formula, space group, theory, absorptive part ε_2 of the interband dielectric function averaged from 800 to 2500 nm
TaW8Mo3, C2/m, DFT (r2SCAN), 27
Ca7Bi3N2, I4/mmm, r2SCAN+rVV10, 7.1
Ti5Si2P, I4/mcm, DFT (r2SCAN), 32
CaRh4As3, P4/mmm, DFT (r2SCAN), 31
LaMgSn2, I-42m, DFT (r2SCAN), 35
RuIr3Ga4, I4/mmm, DFT (r2SCAN), 15
V5Al2C3, R-3m, DFT (r2SCAN), 28
VGaAl, Cmmm, DFT (r2SCAN), 34
BaRhGa4, Pmma, DFT (r2SCAN), 27
Hf6CoSb2, P-62m, DFT (r2SCAN), 30
VMoB2, Amm2, DFT (r2SCAN), 35
YZn5, P6/mmm, DFT (r2SCAN), 20
TiNb2C2, C2/c, DFT (r2SCAN), 30
CsPd2Bi, Pmmn, r2SCAN+rVV10, 7.2
Zr2CSe, R-3m, DFT (r2SCAN), 31
YFe2Co2, I4/mmm, DFT (r2SCAN), 32
FeNi5Pd2, I4/mmm, DFT (r2SCAN), 53
ZrIrAl5, P4/mmm, DFT (r2SCAN), 20
Sc2MgAu4Zn, R-3m, DFT (r2SCAN), 36
ScTaRu2, P4/mmm, DFT (r2SCAN), 22
LaAgAs, P63/mmc, DFT (r2SCAN), 9.1
MnFe2PtN, P4/mmm, DFT (r2SCAN), 27
Sc2Pd5Ge, Pbam, DFT (r2SCAN), 28
HoPt2Si, Pnma, DFT (r2SCAN), 24